Calculated properties

monoclinic Eu2Zn2As3 (C2/m) was studied in DFT-r2SCAN, where its magnetic moment per atom equals 1.99 μ_B/atom.
Within r2SCAN+U, double perovskite Ba2MnWO6 is found to have a wavenumber shift per unit pressure of the highest-lying mode of 5.4 cm-1/GPa, a −∂ln ν/∂ln V for the topmost phonon mode of 0.90, a minimum phonon Gruneisen parameter with a low-frequency cutoff of 50 cm-1 of 0.25 and a bulk modulus B of 135 GPa.
Within DFT-r2SCAN, rhombohedral Sc8ZrN6 (R-3) is found to have an orbital-resolved DOS at E_F for Sc 3d (eV⁻¹ per Sc atom) of 0.47, an orbital-resolved DOS at E_F for Zr 4d (eV⁻¹ per Zr atom) of 0.70 and an orbital-resolved DOS at E_F for N 2p (eV⁻¹ per N atom) of 0.037.
trigonal Na2CdTeS (P3m1) was studied in DFT-HSE06, where its theoretical min. direct gap equals 2.27 eV, its theoretical band gap with SOC equals 2.00 eV and its theoretical SOC-corrected minimum direct gap equals 2.00 eV.
triclinic Nb4VO12 (P1) was studied in HSE06, on the structure from r2SCAN+U, where its high-frequency dielectric constant ε_∞ equals 4.96.
the single-layer WS2/Pb(100) interface was studied in r2SCAN+rVV10 with HSE06 band edges (remark: this method failed a lab check: a barrier's change between two contacts, against spectra), where its electron Schottky barrier equals 0.465 eV and its hole Schottky barrier equals 1.602 eV.
Si0.73Ba0.17Al0.1O0.501N0.853 glass was studied in DFT-r2SCAN (remark: a learned potential made the glass), where its static relative permittivity ε_r equals 9.510.
monoclinic ordered LuTa0.5Nb0.5N2O (Pm) was studied in DFT-PBEsol (remark: without LO-TO splitting), where its top zone-centre optical mode equals 854 cm⁻¹.